First-principles data

Formula	Symmetry	Functional	Barrier height for polarisation switching, upper bound [meV/atom]	Upper bound on the polar well depth [meV/atom]	Upper bound on the ideal switching field [MV/cm]	Nonpolar reference energy per atom above the polar state [meV/atom]
triclinic SrWON2	P1	r²SCAN	214	214	252	214
rhombohedral ZnCr2GeO6	R3	r2SCAN+U	155	116	43.2	155